Calculated properties

r2SCAN run on Pt4NiPd3Ge4 [I-42m, #121] finished: ρ = 13.32 g cm⁻³, average nearest-neighbor distance = 2.435 Å, a-axis lattice constant = 5.335 Å, c = 12.69 Å, mean bond length at the Ni site for 12-fold coordination = 2.685 Å, mean bond length at the Pd site for 12-fold coordination = 2.727 Å